DFT results

We ran r2SCAN+U on Na4Sc3VO8 (sodium scandium vanadium oxide) in No. 166 and found that its magnitude of the V quadrupole coupling constant is 10.2 MHz and its V NQR frequency ν_NQR (highest line) is 2.18 MHz.
When Ni2IrSb6 (nickel iridium antimonide) in No. 162 is calculated with r²SCAN, the magnitude of the Sb quadrupole coupling constant is 266 MHz and the Sb NQR frequency ν_NQR (highest line) is 78.4 MHz.
We ran r2SCAN+U+rVV10 on Tl2AgVCl6 (thallium silver vanadium chloride) in No. 12 and found that its magnitude of the V quadrupole coupling constant is 8.78 MHz and its V NQR frequency ν_NQR (highest line) is 1.81 MHz.
We ran r²SCAN on CaNF in No. 12 and found that its magnitude of the N quadrupole coupling constant is 0.808 MHz, its N NQR frequency ν_NQR (highest line) is 0.714 MHz, its principal component of the electric field gradient at the fluorine site is -1.33 ×10²¹ V/m² and its fluorine electric field gradient (EFG) asymmetry parameter is 0.18.
When SrAl2H2 (strontium aluminum hydride) in No. 164 is calculated with r²SCAN, the magnitude of the Al quadrupole coupling constant is 6.61 MHz, the Al NQR frequency ν_NQR (highest line) is 1.98 MHz, the principal component of the electric field gradient at the hydrogen site is 0.61 ×10²¹ V/m², the hydrogen electric field gradient (EFG) asymmetry parameter is 0.00, the magnitude of the H quadrupole coupling constant is 0.042 MHz and the H NQR frequency ν_NQR (highest line) is 0.032 MHz.
We ran r²SCAN on the Ni-In-Ga compound NiInGa2 in No. 63 and found that its magnitude of the In quadrupole coupling constant is 297 MHz, its In NQR frequency ν_NQR (highest line) is 45.9 MHz, its principal component of the electric field gradient at the gallium site is 2.85 ×10²¹ V/m², its gallium electric field gradient (EFG) asymmetry parameter is 0.60, its magnitude of the Ga quadrupole coupling constant is 11.8 MHz and its Ga NQR frequency ν_NQR (highest line) is 6.23 MHz.
When Li2MnNpCl8 in P2/m is calculated with r2SCAN+U, the magnitude of the Mn quadrupole coupling constant is 39.8 MHz and the Mn NQR frequency ν_NQR (highest line) is 11.9 MHz.
When C3H5CuIN3S in No. 14 is calculated with r2SCAN+rVV10, the magnitude of the S quadrupole coupling constant is 36.1 MHz, the S NQR frequency ν_NQR (highest line) is 18.4 MHz, the principal component of the electric field gradient at the iodine site is 27.5 ×10²¹ V/m², the iodine electric field gradient (EFG) asymmetry parameter is 0.68, the magnitude of the I quadrupole coupling constant is 458 MHz and the I NQR frequency ν_NQR (highest line) is 128 MHz.
We ran r²SCAN on BaSrRu2O8 in R-3 and found that its magnitude of the Sr quadrupole coupling constant is 2.18 MHz, its Sr NQR frequency ν_NQR (highest line) is 0.364 MHz, its principal component of the electric field gradient at the ruthenium site is 1.55 ×10²¹ V/m², its ruthenium electric field gradient (EFG) asymmetry parameter is 0.00, its magnitude of the Ru quadrupole coupling constant is 17.3 MHz and its Ru NQR frequency ν_NQR (highest line) is 5.18 MHz.
When manganese selenogallate in No. 111 is calculated with r2SCAN+rVV10, the magnitude of the Ga quadrupole coupling constant is 2.74 MHz, the Ga NQR frequency ν_NQR (highest line) is 1.45 MHz, the principal component of the electric field gradient at the selenium site is -22.8 ×10²¹ V/m² and the selenium electric field gradient (EFG) asymmetry parameter is 0.60.
We ran r2SCAN+rVV10 on RbKSnSe2S in No. 2 and found that its magnitude of the S quadrupole coupling constant is 21.6 MHz and its S NQR frequency ν_NQR (highest line) is 11.2 MHz.
We ran r²SCAN on the Ti-Nb-Bi compound TiNb2Bi in No. 63 and found that its magnitude of the Bi quadrupole coupling constant is 79.4 MHz and its Bi NQR frequency ν_NQR (highest line) is 12.5 MHz.
We ran r2SCAN+U on BaLaCoNbO6 in No. 1 and found that its magnitude of the La quadrupole coupling constant is 50.6 MHz, its La NQR frequency ν_NQR (highest line) is 10.8 MHz, its principal component of the electric field gradient at the cobalt site is 9.90 ×10²¹ V/m², its cobalt electric field gradient (EFG) asymmetry parameter is 0.08, its magnitude of the Co quadrupole coupling constant is 101 MHz and its Co NQR frequency ν_NQR (highest line) is 21.5 MHz.
We ran r²SCAN on K2Hf(PO4)2 in No. 147 and found that its magnitude of the Hf quadrupole coupling constant is 42.7 MHz, its Hf NQR frequency ν_NQR (highest line) is 9.15 MHz, its principal component of the electric field gradient at the phosphorus site is -2.83 ×10²¹ V/m² and its phosphorus electric field gradient (EFG) asymmetry parameter is 0.00.
When Co3MnN4 (cobalt manganese nitride) in No. 121 is calculated with r²SCAN, the magnitude of the N quadrupole coupling constant is 0.268 MHz and the N NQR frequency ν_NQR (highest line) is 0.218 MHz.
We ran r2SCAN+rVV10 on PtGa2I6Cl2 in No. 12 and found that its magnitude of the Cl quadrupole coupling constant is 38.4 MHz and its Cl NQR frequency ν_NQR (highest line) is 19.2 MHz.